DFT results

Task: estimate the HSE12s result for monoclinic RbFrSe3S (space group No. 8).
Answer: calculated band gap 0.00 eV

Task: estimate the DFT-HSE06 result for C2H4CdCl2N4 (space group P21/c).
Answer: calculated band gap 5.68 eV